Computed values

According to r2SCAN+rVV10, LaW2As5 in P21/m has a net moment per formula unit of 0.00 μB.

At the HSE06 level, orthorhombic V<sub>2</sub>O<sub>5</sub> in Ama2, #40 shows a net moment per formula unit of 0.00 μB.

According to r2SCAN+rVV10, monoclinic MnCr<sub>2</sub>S<sub>4</sub> in C2/m, #12 has a net moment per formula unit of 0.00 μB.

According to GGA-PBEsol, monoclinic Sr<sub>2</sub>Hg<sub>2</sub>SeS<sub>3</sub> in Pm, #6 has a net moment per formula unit of 0.00 μB.

At the r²SCAN level, rhombohedral ErLuTe<sub>2</sub> in R-3m, #166 (remark: 4f moments left out) shows a net moment per formula unit of 0.00 μB.

At the r²SCAN level, hexagonal MgCo<sub>6</sub>P<sub>4</sub> in P-6m2, #187 (remark: the magnetic order is undecided) shows a net moment per formula unit of 1.99 μB.

According to r²SCAN, tetragonal ScCuSi in I4/mmm, #139 has a net moment per formula unit of 0.00 μB.

According to r²SCAN, hexagonal NiAg<sub>6</sub>Au<sub>17</sub> in P-62m, #189 (remark: the magnetic order is undecided) has a net moment per formula unit of 0.23 μB.

At the r²SCAN level, rhombohedral YSi<sub>8</sub>O in R-3m, #166 shows a net moment per formula unit of 0.00 μB.

According to r2SCAN+rVV10, Rb2CrF6 in P-3m1 (remark: the magnetic order is undecided) has a net moment per formula unit of 2.00 μB.

At the r²SCAN level, orthorhombic ScW<sub>2</sub>Re<sub>3</sub>B<sub>4</sub> in Pmmm, #47 shows a net moment per formula unit of 0.00 μB.

According to r²SCAN, SrZn2Ga2N4 in P4/m has a net moment per formula unit of 0.00 μB.

At the r²SCAN level, tetragonal Ti<sub>3</sub>Cu<sub>4</sub> in I4/mmm, #139 shows a net moment per formula unit of 0.44 μB.

At the r²SCAN level, magnesite (MgCO<sub>3</sub>) in R-3c, #167 shows a net moment per formula unit of 0.00 μB.

At the r²SCAN level, monoclinic Li<sub>2</sub>EuGeO<sub>2</sub>S<sub>2</sub> in C2, #5 shows a net moment per formula unit of 7.00 μB.

According to rVV10, VSn3Se5Te3 in P3m1 (remark: another spin order may be lower) has a net moment per formula unit of 1.38 μB.